First-principles data

When tetragonal ZnRb2Cl2Br2 in No. 139 is calculated with MACE-MPA-0 (machine-learned potential), the min. optical phonon freq. at Γ (imag. as negative) is -46.40 cm-1.